Formula, Space group, Case, Theory, Strain normal to the (0001) plane [%]
NaBaVF6, P312, +1% biaxial strain in the (0001) plane, hybrid DFT (HSE06), -1.198
LiNbO3-type ZnTiO3, -, -1.5% isotropic strain within the (0001) plane, DFT (r2SCAN), 1.403
HfPt2Se5Te, "P3m1, #156", -0.8% isotropic strain within the (0001) plane, r2SCAN+D3(BJ), 1.321
ordered In0.4Al0.6P, "R3m, #160", -1% isotropic strain within the (0001) plane, DFT (PBEsol), 0.585